Computed values

formula & space group & case & method & remark & result & experimental value \\
\hline
Na2NiV2O4F6·2H2O & P21/c, #14 & - & r2SCAN+U & - & Ni quadrupolar coupling constant CQ (absolute value) 9.32 MHz; highest Ni NQR frequency 4.82 MHz; main component Vzz of the EFG tensor at V -6.45 ×10²¹ V/m²; EFG asymmetry (V) 0.47; V quadrupolar coupling constant CQ (absolute value) 8.11 MHz; highest V NQR frequency 1.70 MHz & - \\
K2SrB3CN2 & C2, #5 & - & r2SCAN+rVV10 & - & modulus of elasticity in shear 26 GPa; modulus of elasticity 65 GPa & - \\
zincblende GaP & - & Cd_Ga–O_P & r2SCAN meta-GGA & - & (0/−2) level relative to the valence band maximum 1.56 eV & - \\
Ta2Mo & Cmcm, #63 & - & r2SCAN meta-GGA & - & electronic density of states N(EF) with SO coupling 0.77 per eV per atom & - \\
CdZnSn2Sb4 & I-4 & at 300 K & r2SCAN+rVV10 & - & 100 × F_cubic/F_harmonic at classical thermal displacements 19; % of heat-carrying phonon scattering from 4ph processes 19; coherences' conductivity κC as a percentage of total lattice thermal conductivity 1 & - \\
NbW3Si8 & Pmmm & - & HSE06 hybrid DFT & - & lowest Γ-point phonon frequency excluding acoustic modes (imaginary reported as negative) 143.0 cm-1 & - \\
ScCoGe(101) surface & Pnma, #62 & - & r2SCAN meta-GGA & - & surface energy γ 1.4 J m-2 & - \\
BaFeSeO6 & C2 & spins parallel & HSE06 hybrid DFT & - & net magnetic moment μ 0.2 μB/atom & - \\
BaAg2GeSe3S & Cm, #8 & - & DFT-LDA & doubtful: it includes the strain energy of another functional's geometry & excess enthalpy over a mechanical mixture of I-42m BaAg2GeS4 and I-42m BaAg2GeSe4 4.285 meV/atom & - \\
La3NiInS7 & P63, #173 & - & r2SCAN meta-GGA & - & lattice vibrational free energy at 50 K 33 meV/atom; lattice vibrational free energy at 100 K 29 meV/atom; lattice vibrational free energy at 200 K 10 meV/atom; lattice vibrational free energy at 298 K -20 meV/atom; lattice vibrational free energy at 600 K -153 meV/atom; lattice vibrational free energy at 1000 K -388 meV/atom & - \\
WMoAl2N4 & P3m1, #156 & B_N defect (next to 4 Al), substitution level 1/16 & DFT (PBEsol) & doubtful: the cell isn't fully relaxed & substitutional energy 6.9 eV & - \\
InSnAs & I4mm, #107 & - & DFT-LDA & - & average DOS within approximately ±0.2 eV of the Fermi level 0.484 states/eV per atom; ⟨vF⟩ 9.760 10⁵ m/s & - \\
RbBaScSi3O9 & P21/c, #14 & Rb_Ba defect & r2SCAN with HSE06 band edges & further charges may be stable & ZPL position for electron capture by a center of charge 0 4.97 eV; structural relaxation energy after a defect of charge 0 captures an electron 1.52 eV; average phonon energy for electron capture in charge state 0 75 meV; lower bound on the Huang–Rhys factor S for electron capture in charge state 0 20.2; classical energy barrier to non-radiative electron capture by the defect in charge state 0 1.95 eV; PL peak position for radiative electron capture by the 0 charge state 3.45 eV & - \\
CsNaCoI4 & P21/m, #11 & - & r2SCAN+U+rVV10 & - & main component Vzz of the EFG tensor at Cs -3.35 ×10²¹ V/m²; EFG asymmetry (Cs) 0.57; Cs quadrupolar coupling constant CQ (absolute value) 0.278 MHz; highest Cs NQR frequency 0.058 MHz; main component Vzz of the EFG tensor at Na -0.62 ×10²¹ V/m²; EFG asymmetry (Na) 0.17 & - \\
HfGeTe & P4/nmm & - & vdW-DF-cx & - & density 10.04 g/cm3; E_hull (compound itself excluded from the hull) -54 meV/atom; density of states at the Fermi level 0.15 per eV per atom & density 9.88 g/cm³ (tetragonal, X-ray density) \\
TiPd2 & I4/mmm, #139 & - & DFT-LDA & - & average DOS within approximately ±0.2 eV of the Fermi level 0.684 states/eV per atom; ⟨vF⟩ 3.257 10⁵ m/s & - \\
Y2CoNi5 & R3m, #160 & - & r2SCAN meta-GGA & - & density 7.75 g/cm3; E_hull (compound itself excluded from the hull) 37 meV/atom; E_coh 4.81 eV per atom; density of states at the Fermi level 0.82 per eV per atom & - \\
Hg2TcO2F4 & C2/m, #12 & - & r2SCAN+rVV10 shifted to the HSE06 gap & - & computed energy difference ΔE (absorption onset minus band gap) 0.11 eV; direct absorption edge (α = 10 μm⁻¹) 3.28 eV; optical absorption coefficient for vertical transitions at a wavelength of 589 nm 0.00 per μm; ideal PCE at 0.5 μm absorber thickness (direct transitions only) 13.5 % & - \\
tetragonal SrMoO4(112)/orthorhombic Ca2Si(001) & - & - & r2SCAN+rVV10 & - & work of separation W_sep 1.13 J m-2; minimum distance across the interface d_min 2.24 Å; interface dipole (ID) 0.565 eV & - \\
C5H11NO5 & Cc & - & r2SCAN+rVV10 & - & electron occupation of the 2p subshell per nitrogen atom 3.8; N 2p-band center vs. VBM (occupied states) -6.81 eV & - \\
MoSbOF9 & P21/c, #14 & - & r2SCAN+rVV10 & - & lattice vibrational free energy at 50 K 60 meV/atom; lattice vibrational free energy at 100 K 57 meV/atom; lattice vibrational free energy at 200 K 42 meV/atom; lattice vibrational free energy at 298 K 19 meV/atom; lattice vibrational free energy at 600 K -87 meV/atom; lattice vibrational free energy at 1000 K -284 meV/atom & - \\
GeSeS & I212121, #24 & - & HSE06 hybrid DFT & - & computed energy band gap 3.0 eV & - \\
amorphous As35Ge10Se35.8Te19.2 & - & - & a learned potential & - & density 4.539 g/cm3; number density of atoms 31.679 atoms/nm³; mean coordination number (MCN) 2.582 & - \\
Mg14ZnCoO16 & P4/mmm, #123 & - & r2SCAN+U & - & ⟨V_Bader⟩(Mg) 4.5 Å^3; ⟨V_Bader⟩(Zn) 8.5 Å^3; ⟨V_Bader⟩(Co) 8.8 Å^3; ⟨V_Bader⟩(O) 13.7 Å^3 & - \\